Simulation summary

When ZrTe₂O₈ (P3̄m1, No. 164) is calculated with PBE+D3(BJ), the unit cell volume is 189.5 Å³ and the number of formula units Z is 1.
When indium arsenide (InAs) (P6₃/mmc, No. 194) is calculated with optB88-vdW, the unit cell volume (4 atoms) is 97.06 Å³.
We ran r²SCAN on CdZr₃ intermetallic (I4/mmm, No. 139) and found that its unit cell volume (Z = 2) is 177.1 Å³.
When PdPtSi (P-62m) is calculated with DFT-LDA, the unit cell volume is 125.1 Å³, the number of atoms in the cell is 9 and the volume per atom is 13.90 Å³.